LiScZrO4 [Imma] | r2SCAN | unit-cell volume (28 atoms) 353.1 Å³
Y4NiV3O16 [C222] | r2SCAN+U | unit-cell volume (48 atoms) 637.4 Å³ | volume per atom 13.28 Å³
monoclinic SnCO4 [C2] | MACE-MPA-0+D3(BJ) (machine-learned potential) | unit cell volume 402.0 Å³ | number of formula units Z 4 | volume per atom 16.75 Å³
hexagonal Sr2BeGa2Si [P-6m2] | r2SCAN | cell volume V 142.3 Å³ | number of atoms in the cell 6 | volume per atom 23.72 Å³